DFT results

SnMoF5 [C2/c, #15] by r2SCAN+U → energy above hull 25 meV/atom, density 4.83 g/cm³, formation energy with spin-orbit coupling -2.604 eV/atom
SrMnPuO6 [P-31c, #163] by DFT (r2SCAN) → energy above hull 62 meV/atom, cohesive energy 5.43 eV/atom, density 6.24 g/cm³, formation energy with spin-orbit coupling -2.678 eV/atom
stolzite (lead tungstate) by DFT (r2SCAN) → energy above hull 0.0 meV/atom, cohesive energy 5.78 eV/atom, density 8.36 g/cm³, formation energy with spin-orbit coupling -2.014 eV/atom [measured: density = 8.4 g/cm³ (stolzite, calculated from X-ray cell), formation enthalpy = -1121 kJ/mol (tetragonal)]
TlNpO2(CO3) [P6_3/mmc, #194] by DFT (r2SCAN) → energy above hull 0.0 meV/atom, cohesive energy 5.78 eV/atom, density 7.26 g/cm³, formation energy with spin-orbit coupling -2.220 eV/atom
CdSn2Br6 [R-3m, #166] by r2SCAN+rVV10 → energy above hull 48 meV/atom, cohesive energy 2.76 eV/atom, density 4.80 g/cm³, formation energy with spin-orbit coupling -0.847 eV/atom
Pb4(CO3)Cl6·H2O [P21/m] by r2SCAN+rVV10 → energy above hull 0.0 meV/atom, cohesive energy 4.02 eV/atom, density 5.89 g/cm³, formation energy with spin-orbit coupling -1.345 eV/atom [measured: density = 5.77 g/cm³ (barstowite, X-ray cell)]
Tl4Bi2S5 [Pnma] by r2SCAN+rVV10 → energy above hull 0.0 meV/atom, cohesive energy 3.21 eV/atom, density 7.75 g/cm³, formation energy with spin-orbit coupling -0.386 eV/atom
Ba2Ag2USe5 [C2/m] by r2SCAN+rVV10 → energy above hull 0.0 meV/atom, cohesive energy 4.55 eV/atom, density 6.64 g/cm³, formation energy with spin-orbit coupling -1.514 eV/atom
MgScON [P4/mmm, #123] by DFT (r2SCAN) → energy above hull 77 meV/atom, cohesive energy 5.84 eV/atom, density 3.90 g/cm³
Pt(SeO3)2 [Pa-3] by DFT (r2SCAN) → energy above hull 0.0 meV/atom, cohesive energy 3.81 eV/atom, density 5.93 g/cm³, formation energy with spin-orbit coupling -0.729 eV/atom
RbGaCr2O8 [C2/m, #12] by DFT (r2SCAN) → energy above hull 0.0 meV/atom, cohesive energy 4.74 eV/atom, density 3.44 g/cm³
LiTl3Mn2Cl8 [P-3m1, #164] by r2SCAN+U+rVV10 → energy above hull 79 meV/atom, density 4.43 g/cm³, formation energy with spin-orbit coupling -1.398 eV/atom
CaTe2O5 [Pbcn, #60] by DFT (r2SCAN) → energy above hull 28 meV/atom, cohesive energy 4.33 eV/atom, density 4.46 g/cm³, formation energy with spin-orbit coupling -1.716 eV/atom
IrPCl2 [P3m1] by r2SCAN+rVV10 → energy above hull 0.0 meV/atom, cohesive energy 4.33 eV/atom, density 6.09 g/cm³, formation energy with spin-orbit coupling -0.876 eV/atom
beta-calcium borohydride [P4_2/m, #84] by DFT (r2SCAN) → energy above hull 9 meV/atom, cohesive energy 3.41 eV/atom, density 1.19 g/cm³ [measured: Ca(BH4)2 (phase not stated): density = 1.069 g/cm³]
CsCeHgS3 [Cmcm, #63] by r2SCAN+rVV10 → energy above hull 1 meV/atom, cohesive energy 4.04 eV/atom, density 5.30 g/cm³, formation energy with spin-orbit coupling -1.530 eV/atom
K6Sn3As5 [Pmmn] by r2SCAN+rVV10 → energy above hull 0.0 meV/atom, cohesive energy 2.80 eV/atom, density 3.74 g/cm³, formation energy with spin-orbit coupling -0.569 eV/atom
NaMgNiIO6 [P312, #149] by DFT (r2SCAN) → energy above hull 143 meV/atom, cohesive energy 3.81 eV/atom, density 4.43 g/cm³, formation energy with spin-orbit coupling -1.223 eV/atom
Y5GaS9 [P-1] by r2SCAN+rVV10 → energy above hull 30 meV/atom, cohesive energy 5.63 eV/atom, density 3.52 g/cm³
CuAsO4 [C2/m] by r2SCAN+rVV10 → energy above hull 129 meV/atom, cohesive energy 4.04 eV/atom, density 4.81 g/cm³
SrHI (strontium hydride iodide) [P4/nmm, #129] by r2SCAN+rVV10 → energy above hull 0.0 meV/atom, cohesive energy 3.30 eV/atom, density 4.61 g/cm³, formation energy with spin-orbit coupling -1.378 eV/atom [measured: density = 4.43 g/cm³ (PbClF type, 298 K)]
Ba2ZnHfS5 [Cmc2_1, #36] by r2SCAN+rVV10 → energy above hull 33 meV/atom, cohesive energy 5.08 eV/atom, density 5.09 g/cm³, formation energy with spin-orbit coupling -1.941 eV/atom
Na2Li2ZrSe4 [C2/m, #12] by DFT (r2SCAN) → energy above hull 56 meV/atom, cohesive energy 3.80 eV/atom, density 3.86 g/cm³
HgPuBr6 [C2/m, #12] by r2SCAN+rVV10 → energy above hull 48 meV/atom, cohesive energy 2.81 eV/atom, density 5.90 g/cm³, formation energy with spin-orbit coupling -1.154 eV/atom
Rb3La3PuS8 [R-3m, #166] by r2SCAN+rVV10 → energy above hull 31 meV/atom, cohesive energy 4.99 eV/atom, density 4.10 g/cm³, formation energy with spin-orbit coupling -2.099 eV/atom
Y2SiBr2 [R-3m, #166] by r2SCAN+rVV10 → energy above hull 0.0 meV/atom, cohesive energy 4.90 eV/atom, density 4.26 g/cm³
Rb2PbUSe4 [P2/m, #10] by r2SCAN+rVV10 → energy above hull 0.0 meV/atom, cohesive energy 4.07 eV/atom, density 6.01 g/cm³, formation energy with spin-orbit coupling -1.337 eV/atom
HgIn5Br6 [C2/m, #12] by r2SCAN+rVV10 → energy above hull 93 meV/atom, cohesive energy 2.54 eV/atom, density 5.44 g/cm³, formation energy with spin-orbit coupling -0.620 eV/atom
RbAcSiSe4 [P21/m] by r2SCAN+rVV10 → energy above hull 0.0 meV/atom, cohesive energy 4.43 eV/atom, density 5.07 g/cm³, formation energy with spin-orbit coupling -1.529 eV/atom
KPuO2(AsO4) [P-1, #2] by DFT (r2SCAN) → energy above hull 0.0 meV/atom, cohesive energy 4.86 eV/atom, density 4.71 g/cm³, formation energy with spin-orbit coupling -2.226 eV/atom
Fr2LiAl3F12 [R-3m] by DFT (r2SCAN) → energy above hull 0.0 meV/atom, density 5.06 g/cm³, formation energy with spin-orbit coupling -3.659 eV/atom
Ba2Pb2YCu3O8 [P222_1, #17] by r2SCAN+U → energy above hull 0.0 meV/atom, density 7.42 g/cm³, formation energy with spin-orbit coupling -1.949 eV/atom